Computed values

Formula	Space group	Theory	E_f [eV per atom]	observed
hexagonal Ac2Al2I	No. 194	r2SCAN+rVV10	-0.88	-
Zn2SiO4	Fddd	r2SCAN meta-GGA	-2.20	Zn2SiO4 (R-3): formation enthalpy -1643.1 kJ/mol (298 K)
half-Heusler YPtSb	-	r2SCAN+rVV10	-1.34	-
NaGaSi2	I-42d	GGA-PBE	-0.02	-